formula; symmetry; system; theory; remark; result
WOTe7Br5; Pcca; -; r2SCAN+rVV10; -; average volume per atom 31 Å3/atom
CoSc5Zn4; P4/mmm, no. 123; -; DFT (r2SCAN); -; "unscreened intraband plasma energy 4.05 eV; smallest principal Drude plasma energy ħω_p 3.34 eV; lowest plasmon energy 13.49 eV; percentage of solar radiation absorbed by an opaque slab 49 %; visible light transmittance of a 10 nm film 31 %; spectral width of the hyperbolic regime 0.00 eV"
bridgmanite (magnesium metasilicate); Pnma, no. 62; holes; HSE06 + SOC; -; "S at carrier concentration 1e+18 cm⁻³ and T = 900 K 881 μV/K; S at carrier concentration 1e+19 cm⁻³ and T = 900 K 683 μV/K; S at carrier concentration 1e+20 cm⁻³ and T = 900 K 485 μV/K; S at carrier concentration 1e+21 cm⁻³ and T = 900 K 289 μV/K"
LuRu2P2; I4/mmm; -; DFT (r2SCAN); -; "ρ_calc 9.62 g cm⁻³; energy relative to competing phases -11 meV atom⁻¹; E_coh per atom 5.81 eV/atom; total density of states (TDOS) at EF 0.35 per eV per atom"
CeNi2Sn2(110) surface; P4/nmm, no. 129; -; DFT (r2SCAN); -; electron work function 3.9 eV
Cu2MgS4Si; I-42m, no. 121; -; DFT (r2SCAN); -; "average partial charge on copper by Bader partitioning 0.52 e; average partial charge on magnesium by Bader partitioning 1.68 e; average partial charge on silicon by Bader partitioning 2.64 e; average partial charge on sulfur by Bader partitioning -1.34 e"
elemental silicon; -; Gd_Si; r2SCAN with HSE06 band edges; -; "non-4f unpaired-electron count for net charge +1 0.00; non-4f unpaired-electron count for net charge 0 1; non-4f unpaired-electron count for net charge -1 0.00"
Ca3Ni6PtC2; R-3m; -; DFT (r2SCAN); -; "C11 206 GPa; C12 106 GPa; C13 66.9 GPa; C33 257 GPa; C44 49.2 GPa; C14 6.2 GPa"
strontium yttrate; Fd-3m, no. 227; electrons; r2SCAN + SOC; -; "(PF/τ)_max (300 K, abs(S) ≥ 100 μV/K) 2.8 ×10¹⁰ W/(m K² s); (PF/τ)_max (600 K, abs(S) ≥ 100 μV/K) 8.4 ×10¹⁰ W/(m K² s); (PF/τ)_max (900 K, abs(S) ≥ 100 μV/K) 33 ×10¹⁰ W/(m K² s)"
hexagonal Nb3Te4(10-10)/rhombohedral NaHoS2(10-14) Schottky contact; -; -; r2SCAN+rVV10 with HSE06 band edges; "this method failed a lab check: a barrier's change between two metals on one substrate; 4f levels left out"; "barrier height ΦBn 0.74 eV; barrier height ΦBp 2.37 eV"
BaP10Si7; P1, no. 1; v_Ba; r2SCAN with HSE06 band edges; -; "ε(2+/−) − Ev 0.58 eV; Ec − ε(2+/−) 0.80 eV; ε(−/2−) − Ev 0.71 eV; Ec − ε(−/2−) 0.67 eV"
TmCoC2; Amm2; -; DFT (r2SCAN); -; "interband imaginary permittivity ε″ at 0.5 eV 19; interband imaginary permittivity ε″ at 0.75 eV 19; interband imaginary permittivity ε″ at 1 eV 11; interband imaginary permittivity ε″ at 1.25 eV 13; interband imaginary permittivity ε″ at 1.5 eV 12; interband imaginary permittivity ε″ at 2 eV 14"
Ba4Nb2O12W; R3m, no. 160; electrons; HSE06 + SOC; -; "highest power factor normalised by the relaxation time at 300 K 6.6 ×10¹⁰ W/(m K² s); highest power factor normalised by the relaxation time at 600 K 22 ×10¹⁰ W/(m K² s); highest power factor normalised by the relaxation time at 900 K 37 ×10¹⁰ W/(m K² s)"
Fm-3m Ag(100) on R-3m Ba3Nb2O8(01-15), fit 4; -; -; r2SCAN+rVV10; this method failed a lab check: work of separation; interface separation energy 0.731 J m⁻²
AsCaRb; P4/nmm, no. 129; electrons; r2SCAN + SOC; -; "highest power factor normalised by the relaxation time at 300 K 2.8 ×10¹⁰ W/(m K² s); highest power factor normalised by the relaxation time at 600 K 13 ×10¹⁰ W/(m K² s); highest power factor normalised by the relaxation time at 900 K 28 ×10¹⁰ W/(m K² s)"
weberite-type O7TaY3; C2221, no. 20; Fe_Ta; r2SCAN with HSE06 band edges; further charges may be stable; "ε(2−/3−) − Ev 3.98 eV; Ec − ε(2−/3−) 1.16 eV"